Calculated properties

Within r2SCAN linear response, Monte Carlo, rhombohedral perovskite LaCuO3 (couplings: response, transition: Néel, kelvin: 300) is found to have an AFM transition temperature T_N from linear-response Jij of 719 K.